Computed values

MgPd(110)/Ca3WO6(010) interface
functional: r2SCAN+rVV10
shortest interatomic distance across the interface: 1.96 Å
interface dipole potential: 1.06 eV